| Crystal | Space group | Method | Volume of the unit cell [Å³] | Number of formula units Z |
|---|---|---|---|---|
| Ni1 Pd4 Pt1 Si3 | No. 6 | RPBE | 129.9 | 1 |